[DFT-r2SCAN] Hf3VGa2N2 (P3m1): bulk modulus K = 164 GPa